With r2SCAN+U, we obtain for triclinic MgCuP2O7 [P-1] a Bader partial charge averaged over Cu sites of 1.35 e, a Bader partial charge averaged over Mg sites of 1.78 e, a Bader partial charge averaged over P sites of 3.89 e and a Bader partial charge averaged over O sites of -1.56 e. Calculations on rhombohedral Al3IrSc2 [R-3m] with r²SCAN yield a Bader partial charge averaged over Sc sites of 1.48 e, a Bader partial charge averaged over Ir sites of -4.27 e and a Bader partial charge averaged over Al sites of 0.43 e. With r2SCAN+U, we obtain for orthorhombic ZnNiTiO9P2 [Pnma] a Bader partial charge averaged over Zn sites of 1.46 e, a Bader partial charge averaged over Ni sites of 1.43 e, a Bader partial charge averaged over Ti sites of 2.39 e, a Bader partial charge averaged over P sites of 3.88 e and a Bader partial charge averaged over O sites of -1.45 e. With r2SCAN+U, we obtain for monoclinic InNiSr3O6 [C2/c] a Bader partial charge averaged over Sr sites of 1.59 e, a Bader partial charge averaged over Ni sites of 1.35 e, a Bader partial charge averaged over In sites of 1.81 e and a Bader partial charge averaged over O sites of -1.32 e. With r²SCAN, we obtain for cubic SnCu6Sc12 [Im-3] a Bader partial charge averaged over Sc sites of 1.24 e, a Bader partial charge averaged over Cu sites of -1.90 e and a Bader partial charge averaged over Sn sites of -2.58 e. With r²SCAN, we obtain for tetragonal Au3PdCa4 [I4/mmm] a Bader partial charge averaged over Ca sites of 1.37 e, a Bader partial charge averaged over Pd sites of -1.33 e and a Bader partial charge averaged over Au sites of -1.39 e. With r²SCAN, we obtain for cubic Cu4ScY [F-43m] a Bader partial charge averaged over Y sites of 1.52 e, a Bader partial charge averaged over Sc sites of 1.46 e and a Bader partial charge averaged over Cu sites of -0.74 e. Calculations on orthorhombic NiLaN3 [Cmmm] with r²SCAN yield a Bader partial charge averaged over La sites of 1.86 e, a Bader partial charge averaged over Ni sites of 0.70 e and a Bader partial charge averaged over N sites of -0.85 e. With r²SCAN, we obtain for hexagonal SnRhCe [P-62m] a Bader partial charge averaged over Ce sites of 1.40 e, a Bader partial charge averaged over Rh sites of -1.22 e and a Bader partial charge averaged over Sn sites of -0.18 e. Calculations on monoclinic Ga2ZnLa8 [C2/m] with r²SCAN yield a Bader partial charge averaged over La sites of 0.65 e, a Bader partial charge averaged over Zn sites of -1.64 e and a Bader partial charge averaged over Ga sites of -1.78 e. Calculations on monoclinic Fr6I5Br [C2/m] with r2SCAN+rVV10 yield a Bader partial charge averaged over Fr sites of 0.82 e, a Bader partial charge averaged over I sites of -0.82 e and a Bader partial charge averaged over Br sites of -0.85 e. With r²SCAN, we obtain for orthorhombic TiNa3F8 [Cmcm] a Bader partial charge averaged over Na sites of 0.92 e, a Bader partial charge averaged over Ti sites of 2.55 e and a Bader partial charge averaged over F sites of -0.66 e. Calculations on monoclinic ordered Sr1.5Ca0.5Au [C2/m] with r²SCAN yield a Bader partial charge averaged over Sr sites of 0.92 e, a Bader partial charge averaged over Ca sites of 1.05 e and a Bader partial charge averaged over Au sites of -1.91 e. With r2SCAN+rVV10, we obtain for In6I5Br [C2/m] a Bader partial charge averaged over In sites of 0.63 e, a Bader partial charge averaged over I sites of -0.62 e and a Bader partial charge averaged over Br sites of -0.72 e. With r²SCAN, we obtain for monoclinic BiAgRb2F6 [P21/c] a Bader partial charge averaged over Rb sites of 0.91 e, a Bader partial charge averaged over Ag sites of 0.79 e, a Bader partial charge averaged over Bi sites of 2.19 e and a Bader partial charge averaged over F sites of -0.80 e. Calculations on NiRh5 [Pmmm] with r²SCAN yield a Bader partial charge averaged over Ni sites of 0.23 e and a Bader partial charge averaged over Rh sites of -0.05 e. Calculations on GdCo2Ge2 [I4/mmm] with r²SCAN yield a Bader partial charge averaged over Gd sites of 1.57 e, a Bader partial charge averaged over Co sites of -0.28 e and a Bader partial charge averaged over Ge sites of -0.51 e. Calculations on monoclinic NpBaLi2F8 [C2] with r2SCAN+U yield a Bader partial charge averaged over Li sites of 0.92 e, a Bader partial charge averaged over Ba sites of 1.73 e, a Bader partial charge averaged over Np sites of 2.87 e and a Bader partial charge averaged over F sites of -0.80 e. With r²SCAN, we obtain for tetragonal Cu5MgGe2 [P4/mmm] a Bader partial charge averaged over Mg sites of 1.61 e, a Bader partial charge averaged over Cu sites of -0.13 e and a Bader partial charge averaged over Ge sites of -0.49 e. Calculations on Ba3Fe2ZrO9 [P-3m1] with r2SCAN+U yield a Bader partial charge averaged over Ba sites of 1.58 e, a Bader partial charge averaged over Fe sites of 1.95 e, a Bader partial charge averaged over Zr sites of 2.58 e and a Bader partial charge averaged over O sites of -1.25 e. With r²SCAN, we obtain for orthorhombic SnRh4As3 [Imm2] a Bader partial charge averaged over Rh sites of -0.21 e, a Bader partial charge averaged over Sn sites of 0.68 e and a Bader partial charge averaged over As sites of 0.06 e. Calculations on monoclinic RhMg3Sr [P21/m] with r²SCAN yield a Bader partial charge averaged over Sr sites of 1.25 e, a Bader partial charge averaged over Mg sites of 0.68 e and a Bader partial charge averaged over Rh sites of -3.30 e. Calculations on Ta5Mo4Pt [P4/mmm] with r²SCAN yield a Bader partial charge averaged over Ta sites of 0.75 e, a Bader partial charge averaged over Mo sites of -0.56 e and a Bader partial charge averaged over Pt sites of -1.54 e. With r²SCAN, we obtain for orthorhombic Zn4Au3Ag4 [Imm2] a Bader partial charge averaged over Ag sites of 0.00 e, a Bader partial charge averaged over Au sites of -0.52 e and a Bader partial charge averaged over Zn sites of 0.39 e.